Simulation summary

[r²SCAN+U] calcium vanadium oxide (Ca2V2O7) [C2/m]: total spin moment = 0.00 μB per formula unit